Simulation summary

Q: What does DFT-r2SCAN give for La6Ir2C in P2_1/c?
A: The unit-cell volume (Z = 2) is 509.4 Å³.

Q: What does DFT-PBEsol give for LaThPt2Si2 in P-6m2?
A: The volume of the conventional unit cell is 127.6 Å³ and the number of atoms in the cell is 6.

Q: What does DFT-PBEsol give for GeAs5 in C2/m?
A: The unit cell volume is 232.2 Å³ and the number of atoms in the cell is 12.

Q: What does DFT-PBEsol give for HfZr2Ti3N6 in Cm?
A: The unit cell volume (24 atoms) is 252.5 Å³ and the volume per atom is 10.52 Å³.